| formula | space group | system | functional | remark | result |
|---|---|---|---|---|---|
| Zn3TeS2 | Cc | missing Zn atom, lattice site 4a (0.04 0.24 0.5), growth environment most favourable for its incorporation | r²SCAN with HSE06 band edges | - | formation energy E_f of the defect with charge +2 for a Fermi level at the top of the valence band 1.83 eV; formation energy E_f of the defect with charge +1 for a Fermi level at the top of the valence band 2.75 eV; formation energy E_f of the defect with charge 0 for a Fermi level at the top of the valence band 2.46 eV; formation energy E_f of the defect with charge -1 for a Fermi level at the top of the valence band 2.58 eV; formation energy E_f of the defect with charge -2 for a Fermi level at the top of the valence band 3.65 eV |
| rutile GeO2 | P42/mnm | N on the O site, growth conditions most conducive to defect formation | r²SCAN with HSE06 band edges | - | formation energy E_f of the defect with charge +1 for a Fermi level at the top of the valence band 2.42 eV; formation energy E_f of the defect with charge 0 for a Fermi level at the top of the valence band 2.58 eV; formation energy E_f of the defect with charge -1 for a Fermi level at the top of the valence band 4.99 eV |
| YSc2N3 | P-3m1 | N vacancy, site 1b at 0 0 0.5, in the growth that favours it most | r²SCAN with HSE06 band edges | further charges may be stable; Its formation energy is below zero at every Fermi level, so either the crystal takes up this defect in bulk, or a competing phase that would limit it isn't listed | formation energy E_f of the defect with charge +3 for a Fermi level at the top of the valence band -2.55 eV; formation energy E_f of the defect with charge +2 for a Fermi level at the top of the valence band -2.42 eV |
| AlRhFeTi | F-43m | C on the Al site, growth conditions most conducive to defect formation | r²SCAN with HSE06 band edges | further charges may be stable | formation energy E_f of the defect with charge +1 for a Fermi level at the top of the valence band 5.45 eV |
| BiKS2 | R-3m | interstitial S, growth conditions most conducive to defect formation | r²SCAN+rVV10 with HSE06 band edges | further charges may be stable | formation energy E_f of the defect with charge +4 for a Fermi level at the top of the valence band -0.66 eV; formation energy E_f of the defect with charge +3 for a Fermi level at the top of the valence band -0.42 eV; formation energy E_f of the defect with charge +2 for a Fermi level at the top of the valence band -0.12 eV; formation energy E_f of the defect with charge +1 for a Fermi level at the top of the valence band 0.68 eV; formation energy E_f of the defect with charge 0 for a Fermi level at the top of the valence band 1.42 eV; formation energy E_f of the defect with charge -2 for a Fermi level at the top of the valence band 5.94 eV |
| Cu2SiS3 | Cmc21 | N on the S site, lattice site 4a (0 0.34 0.84), growth environment most favourable for its incorporation | r²SCAN with HSE06 band edges | - | formation energy E_f of the defect with charge 0 for a Fermi level at the top of the valence band 2.23 eV; formation energy E_f of the defect with charge -1 for a Fermi level at the top of the valence band 2.35 eV |
| La3CuGeS7 | P63 | La on Ge's site, in the growth that favours it most | r²SCAN with HSE06 band edges | - | formation energy E_f of the defect with charge +1 for a Fermi level at the top of the valence band 2.26 eV; formation energy E_f of the defect with charge -1 for a Fermi level at the top of the valence band 3.42 eV |
| AlInN2 | Pna21 | C on the N site, 4a site at x = 0.1, y = 0.15, z = 0.41, in equilibrium with the competing phases the host would decompose into | r²SCAN with HSE06 band edges | - | formation energy E_f of the defect with charge +2 for a Fermi level at the top of the valence band 2.86 eV; formation energy E_f of the defect with charge +1 for a Fermi level at the top of the valence band 3.08 eV; formation energy E_f of the defect with charge 0 for a Fermi level at the top of the valence band 3.92 eV; formation energy E_f of the defect with charge -1 for a Fermi level at the top of the valence band 5.38 eV |